Calculated properties

r2SCAN predicts that Sc₆MnSb₂ in P-62m has a mean interband ε2 from 800 to 2500 nm of 28.
r2SCAN predicts that Pd₆GaSe₂ in I4mm has a nearest neighbours (Pd–Se) of 2.42 Å, a nearest neighbours (Pd–Ga) of 2.71 Å and a nearest neighbours (Pd–Pd) of 2.74 Å.
r²SCAN+DMFT at 600 K with a fixed double counting gives NbVMn₆ in P4/mmm (double counting: fixed, bands: r2scan, kelvin: 600) a magnetic ions' share of the states at the poorer edge of the gap by DMFT, taken as 0 if there is no gap or a wide band sets it of 0.00 %.
r2SCAN gives PtZn₈ in I4/mmm a mean Bader charge (Pt) of -1.07 e and a mean Bader charge (Zn) of 0.13 e.
r²SCAN+rVV10 predicts that an amorphous solid of 5.0% Ga, 10.0% Ge, 85.0% Se by atoms (remark: a learned potential made the glass; its conductivities tend to be high) has a Cahill-Pohl minimum thermal conductivity at 300 K of 0.24 W/(m K), a Cahill-Pohl minimum thermal conductivity at high temperature of 0.24 W/(m K), a longitudinal speed of sound of 2.06 km/s and a transverse speed of sound of 1.12 km/s.
r²SCAN+rVV10 with HSE06 band edges predicts that H in an interstitial position in Cd₄BeSe₅ in I-4 (defect formation energy minimized over growth conditions) has a formation energy with Fermi level in mid gap of 1.67 eV.
r²SCAN shifted to the HSE06 gap gives Pb₂ZnF₆ in P4₂/ncm a refractive index at long wavelengths of 1.75, an electronic permittivity of 3.05, a refractive index at 589 nm of 1.77, a birefringence at long wavelengths of 0.022, a birefringence at 589 nm of 0.023 and a Abbe number of 49.
r2SCAN gives Ag₃In₄ in P6/mmm a field gradient Vzz (Ag) of -6.05 ×10²¹ V/m² and a field gradient's asymmetry (Ag) of 0.75.
HSE06 with spin–orbit coupling predicts that InTeS in P2₁/c has a undoped Seebeck coefficient (third, 300 K) of -798 μV/K, a undoped Seebeck coefficient (third, 600 K) of -474 μV/K and a undoped Seebeck coefficient (third, 900 K) of -363 μV/K.
r2SCAN gives CoNi₃Rh₃ in P6₃/m a magnetisation of 1.07 T and a spin polarisation at Fermi level of -68 %.
rVV10 gives a neutral vacancy on the Hf sublattice (site 3 of 3) in Hf₃TaNb₃C₇ in Cm (pure-element reservoirs, 42-atom supercell) (remark: doubtful: it includes the strain energy of another functional's geometry) a defect formation energy of 5.86 eV.
PBEsol predicts that zinc metatitanate in P-1 ((001) plane strained biaxially by +2%) has a lowest optical phonon at the zone centre (negative if imaginary) of 61.39 cm⁻¹, a mean electronic relative permittivity of 4.016 and a long-wavelength refractive index (mean over directions) of 2.004.